First-principles data

Calculations on MnCo2Pd3Ni9 (Cm) with PET-OMat-S (machine-learned potential) yield a volume of the conventional unit cell (Z = 2) of 359.8 Å³.
With PET-OMat-S (machine-learned potential), we obtain for orthorhombic HfWO₅ (Pmn2₁, no. 31) a volume of the conventional unit cell (14 atoms) of 204.3 Å³.
Calculations on cubic Ag₇In (Fm-3m, no. 225) with DFT-LDA yield a volume of the conventional unit cell (Z = 4) of 530.0 Å³ and a volume per atom of 16.56 Å³.
Calculations on trigonal PbHg₅S₂Te₄ (P3m1, no. 156) with PET-OMat-S (machine-learned potential) yield a volume of the conventional unit cell of 420.1 Å³ and a number of formula units Z of 1.
Calculations on monoclinic Zr₃CoBi (P2₁/m, no. 11) with SG4 yield a volume of the conventional unit cell (10 atoms) of 206.1 Å³ and a volume per atom of 20.61 Å³.
With r2SCAN+D3(BJ), we obtain for rhombohedral HfNbSnS₆ (R3, no. 146) a volume of the conventional unit cell (hexagonal axes, 27 atoms) of 598.4 Å³.
With r2SCAN meta-GGA, we obtain for tetragonal SrAgAlGe₂ (I-4m2, no. 119) a volume of the conventional unit cell of 213.6 Å³ and a number of atoms in the cell of 10.
Calculations on hexagonal BiNb₃Te₃ (P6₃/m, no. 176) with r2SCAN+rVV10 yield a volume of the conventional unit cell of 368.9 Å³, a number of formula units Z of 2 and a volume per atom of 26.35 Å³.